Simulation summary

Within r2SCAN, SiGe2N4 in P21/m is found to have a cell volume V of 163.3 Å³ and a number of atoms in the cell of 14. Ni2B in I4/mcm, no. 140 was studied in r²SCAN+rVV10, where its unit-cell volume (12 atoms) equals 101.6 Å³ and its volume per atom equals 8.470 Å³. Within r²SCAN+rVV10, Rb7H5Cl in Cmcm is found to have a unit-cell volume (52 atoms) of 1676 Å³. HfSe2 in P6_3/mmc, no. 194 was studied in LDA, where its conventional cell volume (6 atoms) equals 139.8 Å³.